Simulation summary

1. In6TeO12 [R-3], at 300 K: r2SCAN meta-GGA cubic forces at classical thermal displacements percent of harmonic 14, four phonon percent of heat carrying phonons scattering 14, tunnelling percent of conductivity 10
2. fcc iridium [Fm-3m, no. 225], at 300 K: r2SCAN meta-GGA cubic forces at classical thermal displacements percent of harmonic 15, four phonon percent of heat carrying phonons scattering 37, tunnelling percent of conductivity 0.00
3. Mg₃ZnS₄ [P-43m, no. 215], at 300 K: r2SCAN meta-GGA cubic forces at classical thermal displacements percent of harmonic 20, four phonon percent of heat carrying phonons scattering 9, tunnelling percent of conductivity 2
4. Zr₂N₂S [P6₃/mmc, no. 194], at 300 K: r2SCAN meta-GGA cubic forces at classical thermal displacements percent of harmonic 13, four phonon percent of heat carrying phonons scattering 3, tunnelling percent of conductivity 1
5. BaMnP₂S₈ [P-3, no. 147], at 300 K: r2SCAN meta-GGA cubic forces at classical thermal displacements percent of harmonic 18, four phonon percent of heat carrying phonons scattering 9, tunnelling percent of conductivity 18
6. BaCo₂V₂O₈ (barium cobalt vanadate) [I4₁/acd, no. 142], at 600 K: r²SCAN+U cubic forces at classical thermal displacements percent of harmonic 21, four phonon percent of heat carrying phonons scattering 11, tunnelling percent of conductivity 43
7. ScIn(PO₄)₂ [I-4m2, no. 119], at 600 K: r2SCAN meta-GGA cubic forces at classical thermal displacements percent of harmonic 18, four phonon percent of heat carrying phonons scattering 11, tunnelling percent of conductivity 13
8. Cs₂Au₂SnS₄ [Fddd, no. 70], at 300 K: r²SCAN+rVV10 cubic forces at classical thermal displacements percent of harmonic 22, four phonon percent of heat carrying phonons scattering 14, tunnelling percent of conductivity 13
9. CeHf₃O₈ [P-1, no. 2], at 600 K: r2SCAN meta-GGA cubic forces at classical thermal displacements percent of harmonic 18, four phonon percent of heat carrying phonons scattering 13, tunnelling percent of conductivity 41
10. BaRu₂O₆ [P-31m, no. 162], at 300 K: r2SCAN meta-GGA cubic forces at classical thermal displacements percent of harmonic 16, four phonon percent of heat carrying phonons scattering 8, tunnelling percent of conductivity 4
11. CaSn₂N₂ [R-3m, no. 166], at 600 K: r²SCAN+rVV10 cubic forces at classical thermal displacements percent of harmonic 24, four phonon percent of heat carrying phonons scattering 8, tunnelling percent of conductivity 4
12. Gd3Cu3Sb4 [I-43d], at 300 K: r2SCAN meta-GGA cubic forces at classical thermal displacements percent of harmonic 17, four phonon percent of heat carrying phonons scattering 4, tunnelling percent of conductivity 9